Calculations on Sc4Fe2In5 (P2/m) with r²SCAN+SOC yield a spin part of the magnetisation of 0.13 T.
With r²SCAN+SOC, we obtain for CoNi14Ir (Amm2) a spin part of the magnetisation of 0.87 T.